Computed values

formula & space group & functional & result \\
\hline
AgMg3Zn2 & #65 & r2SCAN & unscreened Drude plasma frequency ħω_p 7.81 eV; minimum unscreened plasma energy over polarizations 7.70 eV; energy of the lowest-lying plasmon 10.89 eV; plasmonic quality factor −ε1/ε2 at 633 nm 2.2; opaque-surface solar absorptance α_sol 15 %; fraction of daylight transmitted by a 10-nm-thick film 21 % \\
AsSb2TeY4 & #10 & r2SCAN+rVV10 & unscreened Drude plasma frequency ħω_p 3.62 eV; minimum unscreened plasma energy over polarizations 3.55 eV; energy of the lowest-lying plasmon 0.96 eV; energy width of the transparent range above the plasmon 0.07 eV; opaque-surface solar absorptance α_sol 63 %; fraction of daylight transmitted by a 10-nm-thick film 41 % \\
Cu2PdZn5 & #139 & r2SCAN & unscreened Drude plasma frequency ħω_p 8.14 eV; minimum unscreened plasma energy over polarizations 7.39 eV; energy of the lowest-lying plasmon 13.47 eV; plasmonic quality factor −ε1/ε2 at 633 nm 1.5; opaque-surface solar absorptance α_sol 22 %; fraction of daylight transmitted by a 10-nm-thick film 36 % \\
BaCa2LaRu & #123 & r2SCAN & unscreened Drude plasma frequency ħω_p 2.58 eV; minimum unscreened plasma energy over polarizations 2.25 eV; energy of the lowest-lying plasmon 10.60 eV; plasmonic quality factor −ε1/ε2 at 633 nm 0.19; opaque-surface solar absorptance α_sol 45 %; fraction of daylight transmitted by a 10-nm-thick film 34 % \\
Ag5Zn4 & #139 & r2SCAN & unscreened Drude plasma frequency ħω_p 8.37 eV; minimum unscreened plasma energy over polarizations 8.08 eV; plasmonic quality factor −ε1/ε2 at 633 nm 2.1; opaque-surface solar absorptance α_sol 16 %; fraction of daylight transmitted by a 10-nm-thick film 37 %; hyperbolic bandwidth 0.00 eV \\
Pt3Si5Zn & #15 & r2SCAN & unscreened Drude plasma frequency ħω_p 5.11 eV; minimum unscreened plasma energy over polarizations 4.76 eV; energy of the lowest-lying plasmon 19.95 eV; plasmonic quality factor −ε1/ε2 at 633 nm 0.35; opaque-surface solar absorptance α_sol 40 %; fraction of daylight transmitted by a 10-nm-thick film 43 % \\
AgBa2Sb4Zn3 & #115 & r2SCAN+rVV10 & unscreened Drude plasma frequency ħω_p 4.70 eV; minimum unscreened plasma energy over polarizations 0.70 eV; energy of the lowest-lying plasmon 11.71 eV; opaque-surface solar absorptance α_sol 48 %; fraction of daylight transmitted by a 10-nm-thick film 28 %; hyperbolic bandwidth 0.82 eV \\
Ge2PdRhY & #129 & r2SCAN & unscreened Drude plasma frequency ħω_p 4.52 eV; minimum unscreened plasma energy over polarizations 3.48 eV; energy of the lowest-lying plasmon 15.39 eV; plasmonic quality factor −ε1/ε2 at 633 nm 0.34; opaque-surface solar absorptance α_sol 41 %; fraction of daylight transmitted by a 10-nm-thick film 33 % \\
CaNSnSr2 & #123 & r2SCAN+rVV10 & unscreened Drude plasma frequency ħω_p 2.71 eV; minimum unscreened plasma energy over polarizations 2.16 eV; energy of the lowest-lying plasmon 2.09 eV; energy width of the transparent range above the plasmon 0.00 eV; opaque-surface solar absorptance α_sol 65 %; fraction of daylight transmitted by a 10-nm-thick film 69 % \\
LaMg4Pt2 & P42/mnm & r2SCAN & unscreened Drude plasma frequency ħω_p 4.21 eV; minimum unscreened plasma energy over polarizations 3.88 eV; energy of the lowest-lying plasmon 11.14 eV; plasmonic quality factor −ε1/ε2 at 633 nm 0.45; opaque-surface solar absorptance α_sol 35 %; fraction of daylight transmitted by a 10-nm-thick film 28 % \\
YNi2Tl & Pmma & r2SCAN & unscreened Drude plasma frequency ħω_p 4.04 eV; minimum unscreened plasma energy over polarizations 3.78 eV; energy of the lowest-lying plasmon 11.66 eV; plasmonic quality factor −ε1/ε2 at 633 nm 0.28; opaque-surface solar absorptance α_sol 38 %; fraction of daylight transmitted by a 10-nm-thick film 26 % \\
Al2W & #63 & r2SCAN & unscreened Drude plasma frequency ħω_p 2.30 eV; minimum unscreened plasma energy over polarizations 1.86 eV; energy of the lowest-lying plasmon 19.77 eV; opaque-surface solar absorptance α_sol 53 %; fraction of daylight transmitted by a 10-nm-thick film 24 %; hyperbolic bandwidth 0.00 eV \\
simple cubic antimony & - & r2SCAN+rVV10 & unscreened Drude plasma frequency ħω_p 10.72 eV; energy of the lowest-lying plasmon 5.16 eV; plasmonic quality factor −ε1/ε2 at 633 nm 4.3; opaque-surface solar absorptance α_sol 8 %; fraction of daylight transmitted by a 10-nm-thick film 18 %; ⟨ε2^inter⟩ (800–2500 nm) 40 \\
AuPt2Sc & #139 & r2SCAN & unscreened Drude plasma frequency ħω_p 4.88 eV; minimum unscreened plasma energy over polarizations 4.44 eV; energy of the lowest-lying plasmon 11.13 eV; opaque-surface solar absorptance α_sol 46 %; fraction of daylight transmitted by a 10-nm-thick film 20 %; hyperbolic bandwidth 0.00 eV \\
BiSe2Y4 & #63 & r2SCAN+rVV10 & unscreened Drude plasma frequency ħω_p 2.09 eV; minimum unscreened plasma energy over polarizations 1.80 eV; energy of the lowest-lying plasmon 14.93 eV; plasmonic quality factor −ε1/ε2 at 633 nm 0.00; opaque-surface solar absorptance α_sol 52 %; fraction of daylight transmitted by a 10-nm-thick film 42 % \\
Au10MgSr & #47 & r2SCAN & unscreened Drude plasma frequency ħω_p 5.38 eV; minimum unscreened plasma energy over polarizations 4.47 eV; plasmonic quality factor −ε1/ε2 at 633 nm 0.69; opaque-surface solar absorptance α_sol 31 %; fraction of daylight transmitted by a 10-nm-thick film 38 %; hyperbolic bandwidth 0.00 eV \\
OSc2TiZr & #123 & r2SCAN & unscreened Drude plasma frequency ħω_p 2.13 eV; minimum unscreened plasma energy over polarizations 1.87 eV; energy of the lowest-lying plasmon 8.32 eV; plasmonic quality factor −ε1/ε2 at 633 nm 0.09; opaque-surface solar absorptance α_sol 43 %; fraction of daylight transmitted by a 10-nm-thick film 28 % \\
Ga5Ti4Zn & #83 & r2SCAN & unscreened Drude plasma frequency ħω_p 3.29 eV; minimum unscreened plasma energy over polarizations 2.97 eV; energy of the lowest-lying plasmon 15.87 eV; opaque-surface solar absorptance α_sol 46 %; fraction of daylight transmitted by a 10-nm-thick film 24 %; hyperbolic bandwidth 0.00 eV \\
InSn2Zn & #123 & r2SCAN & unscreened Drude plasma frequency ħω_p 9.46 eV; minimum unscreened plasma energy over polarizations 8.21 eV; energy of the lowest-lying plasmon 12.37 eV; plasmonic quality factor −ε1/ε2 at 633 nm 1.9; opaque-surface solar absorptance α_sol 12 %; fraction of daylight transmitted by a 10-nm-thick film 11 % \\
Te3Zr2 & #12 & r2SCAN+rVV10 & unscreened Drude plasma frequency ħω_p 1.49 eV; minimum unscreened plasma energy over polarizations 1.09 eV; energy of the lowest-lying plasmon 17.87 eV; opaque-surface solar absorptance α_sol 57 %; fraction of daylight transmitted by a 10-nm-thick film 40 %; hyperbolic bandwidth 0.00 eV \\
Ca2CuGaRh & #44 & r2SCAN & unscreened Drude plasma frequency ħω_p 4.43 eV; minimum unscreened plasma energy over polarizations 2.78 eV; energy of the lowest-lying plasmon 11.57 eV; plasmonic quality factor −ε1/ε2 at 633 nm 0.11; opaque-surface solar absorptance α_sol 39 %; fraction of daylight transmitted by a 10-nm-thick film 35 % \\
HgPd5Se & #123 & r2SCAN & unscreened Drude plasma frequency ħω_p 2.96 eV; minimum unscreened plasma energy over polarizations 2.87 eV; plasmonic quality factor −ε1/ε2 at 633 nm 0.29; opaque-surface solar absorptance α_sol 37 %; fraction of daylight transmitted by a 10-nm-thick film 23 %; hyperbolic bandwidth 0.00 eV \\
Mn5NbTi4 & #123 & r2SCAN & unscreened Drude plasma frequency ħω_p 4.15 eV; minimum unscreened plasma energy over polarizations 2.79 eV; energy of the lowest-lying plasmon 15.96 eV; opaque-surface solar absorptance α_sol 42 %; fraction of daylight transmitted by a 10-nm-thick film 20 %; hyperbolic bandwidth 0.00 eV \\
MgNiPdZn & I-4m2 & r2SCAN & unscreened Drude plasma frequency ħω_p 6.43 eV; minimum unscreened plasma energy over polarizations 5.44 eV; energy of the lowest-lying plasmon 11.25 eV; plasmonic quality factor −ε1/ε2 at 633 nm 0.45; opaque-surface solar absorptance α_sol 33 %; fraction of daylight transmitted by a 10-nm-thick film 29 % \\
HfMoPdZr & #216 & r2SCAN & unscreened Drude plasma frequency ħω_p 3.72 eV; energy of the lowest-lying plasmon 10.93 eV; plasmonic quality factor −ε1/ε2 at 633 nm 0.27; opaque-surface solar absorptance α_sol 36 %; fraction of daylight transmitted by a 10-nm-thick film 22 %; ⟨ε2^inter⟩ (800–2500 nm) 63 \\
Ca2Cu3Zn4 & Fmmm & r2SCAN & unscreened Drude plasma frequency ħω_p 5.29 eV; minimum unscreened plasma energy over polarizations 5.10 eV; energy of the lowest-lying plasmon 11.57 eV; plasmonic quality factor −ε1/ε2 at 633 nm 0.83; opaque-surface solar absorptance α_sol 25 %; fraction of daylight transmitted by a 10-nm-thick film 25 % \\
PtSi2SnSr & #107 & r2SCAN & unscreened Drude plasma frequency ħω_p 4.85 eV; minimum unscreened plasma energy over polarizations 3.92 eV; energy of the lowest-lying plasmon 14.93 eV; opaque-surface solar absorptance α_sol 43 %; fraction of daylight transmitted by a 10-nm-thick film 29 %; hyperbolic bandwidth 0.00 eV \\
UFeGa & P-62m & r2SCAN & unscreened Drude plasma frequency ħω_p 3.11 eV; minimum unscreened plasma energy over polarizations 2.74 eV; energy of the lowest-lying plasmon 15.56 eV; plasmonic quality factor −ε1/ε2 at 633 nm 0.06; opaque-surface solar absorptance α_sol 40 %; fraction of daylight transmitted by a 10-nm-thick film 19 % \\
BaMg5 & #216 & r2SCAN & unscreened Drude plasma frequency ħω_p 4.64 eV; energy of the lowest-lying plasmon 9.59 eV; plasmonic quality factor −ε1/ε2 at 633 nm 1.6; opaque-surface solar absorptance α_sol 22 %; fraction of daylight transmitted by a 10-nm-thick film 29 %; ⟨ε2^inter⟩ (800–2500 nm) 49 \\
MnRhZn2 & #225 & r2SCAN & unscreened Drude plasma frequency ħω_p 4.54 eV; energy of the lowest-lying plasmon 14.06 eV; plasmonic quality factor −ε1/ε2 at 633 nm 0.05; opaque-surface solar absorptance α_sol 41 %; fraction of daylight transmitted by a 10-nm-thick film 21 %; ⟨ε2^inter⟩ (800–2500 nm) 28 \\
AuBa2Pt3Sn4 & #115 & r2SCAN & unscreened Drude plasma frequency ħω_p 4.24 eV; minimum unscreened plasma energy over polarizations 3.15 eV; energy of the lowest-lying plasmon 11.39 eV; plasmonic quality factor −ε1/ε2 at 633 nm 0.70; opaque-surface solar absorptance α_sol 38 %; fraction of daylight transmitted by a 10-nm-thick film 35 % \\
CrMo5Si2 & #115 & r2SCAN & unscreened Drude plasma frequency ħω_p 5.19 eV; minimum unscreened plasma energy over polarizations 5.09 eV; energy of the lowest-lying plasmon 22.17 eV; opaque-surface solar absorptance α_sol 38 %; fraction of daylight transmitted by a 10-nm-thick film 12 %; hyperbolic bandwidth 0.00 eV \\